Simulation summary

| Crystal | Symmetry | System | Functional | Remark | Result |
|---|---|---|---|---|---|
| InCu$_2$F$_6$ | C2/m | - | r2SCAN | - | d ln M/d ln V 0.12; modulus of hydrostatic compression 69.6 GPa |
| YOI | R-3m | - | r2SCAN+D3(BJ) | - | ΔH$_f$ -3.09 eV/atom |
| Ni$_{16}$La$_7$ | I-42m | - | r2SCAN | - | Im ε$_{inter}$ at ħω = 0.5 eV 54; Im ε$_{inter}$ at ħω = 0.75 eV 47; Im ε$_{inter}$ at ħω = 1 eV 40; Im ε$_{inter}$ at ħω = 1.25 eV 38; Im ε$_{inter}$ at ħω = 1.5 eV 30; Im ε$_{inter}$ at ħω = 2 eV 23 |
| CrPt2Cd | P4/mmm | +1.2% uniaxial strain along [110] | r2SCAN | - | lattice parameter along the a axis 2.860 Å; c 7.699 Å; theoretical density 14.62 g cm⁻³; mean nearest-neighbour distance 2.718 Å; min. Pt–1NN distance 2.670 Å; maximum first-shell Pt–neighbour separation r$_{max}$ 2.918 Å |
| NiCaH$_3$BP$_2$O$_{10}$ | C2/c | - | HSE06 | - | calculated band gap 6.32 eV |
| C$_{26}$H$_{40}$O$_2$ | P-1 | - | r2SCAN+rVV10 | - | 45 component of the elastic stiffness tensor in Voigt notation 2.4 GPa; 46 component of the elastic stiffness tensor in Voigt notation -0.3 GPa; 56 component of the elastic stiffness tensor in Voigt notation -6.3 GPa |
| AgCo$_2$Hf | P4/mmm | - | PBEsol+DMFT | - | largest long-lived d-shell local moment in the paramagnetic state 0.397 μ_B; largest equal-time local magnetic moment of any d shell 1.437 μ_B; quasiparticle mass renormalisation 1.755 |
| WTa$_8$ | I4/mmm | - | r2SCAN | - | resistivity at room temperature with current parallel to a 22 μΩ cm; resistivity parallel to c at room temperature 13 μΩ cm |
| C$_8$HKN$_4$O$_2$ | P2$_1$/c | - | r2SCAN+rVV10 | - | energy above the hull (EAH) 300 meV per atom; cohesive energy 5.81 eV/atom; theoretical density 1.87 g cm⁻³ |
| Al$_2$Zr$_2$Sc$_4$SiC | I4/mmm | uniaxial [100] strain of -3.6%, laterally clamped | r2SCAN | - | calculated band gap 0.00 eV |
| Pb$_7$Fe$_7$F$_{34}$ | C2/m | - | r2SCAN | not the ground state | max. atomic spin moment m$_s$ 4.116 μ_B |
| HfNb$_8$ | I4/mmm | - | PBEsol | - | compression modulus 168 GPa |
| GdNi2O4 | Fd-3m | - | HSE06 | - | calculated band gap 0.00 eV |
| monoclinic ZrO$_2$ | - | Y$_{Zr}$-Al$_{Zr}$ associate | HSE06 | - | binding energy ((Al$_{Zr}$-Y$_{Zr}$)′′ formed from Al$_{Zr}$′ + Y$_{Zr}$′, energy released on pairing) 0.09 eV |
| glassy Ta$_{0.87}$Hf$_{0.13}$O$_{2.435}$ | - | - | r2SCAN with HSE06's shift | a learned potential made the glass | calculated Tauc gap 4.644 eV; refractive index n at λ = 633 nm 2.115 |
| Gd3AlO6 | Cmc21 | - | r2SCAN and HSE06 | - | electronic dielectric constant 3.68; lattice contribution to the permittivity ε$_{latt}$ 10.6; index of refraction (n) 1.92; double refraction 0.018; reflectance in the transparent region below the gap 0.099; high-frequency polarizability α$_∞$ 15.4 Å³ per formula unit |